tetragonal CsO2 (I4/mmm) by DFT-PBEsol → m_spin(O) 0.32 Bohr magnetons